Simulation summary

crystal	symmetry	case	method	result
Ca2(SO3)(SO4)	P-1	electrons	r²SCAN + SOC	peak relaxation-time-normalized power factor at 300 K 10 ×10¹⁰ W/(m K² s); peak relaxation-time-normalized power factor at 600 K 17 ×10¹⁰ W/(m K² s); peak relaxation-time-normalized power factor at 900 K 20 ×10¹⁰ W/(m K² s)
TiMnAs	P-62m	-	r2SCAN meta-GGA	imaginary dielectric function ε2 (interband only) at 0.5 eV 51; imaginary dielectric function ε2 (interband only) at 0.75 eV 38; imaginary dielectric function ε2 (interband only) at 1 eV 33; imaginary dielectric function ε2 (interband only) at 1.25 eV 33; imaginary dielectric function ε2 (interband only) at 1.5 eV 26; imaginary dielectric function ε2 (interband only) at 2 eV 20